MoIr3 (Pm-3m, No. 221) by PBEsol+DMFT → Sommerfeld parameter γ 8.088 mJ/(mol K²)
Ti3RuAg4 (P4/mmm, No. 123) by PBEsol+DMFT → Sommerfeld parameter γ 27.936 mJ/(mol K²)
Nb5S8 (C2/m, No. 12) by r²SCAN+rVV10 → convex hull distance ΔE_hull 40 meV/atom, energy of cohesion 5.80 eV/atom, DOS(E_F) 0.26 per eV per atom, Sommerfeld constant without mass enhancement 8.1 mJ/(mol K²), D_calc 5.05 g cm⁻³
amorphous 68.3ZnO-16.1Al2O3-8.1In2O3-7.5SiO2 (mol%) by r²SCAN+rVV10 (remark: a learned potential made the glass) → vibrational entropy at 300 K 2.41 k_B per atom, E_ZPE 71.0 meV/atom